Computed values

Within r²SCAN, Cu3PSe4 [Pmn21] is found to have a formation energy of -0.21 eV/atom.
U₂Ru₂Ga [No. 127] was studied in PBEsol, where its formation energy equals -0.20 eV/atom.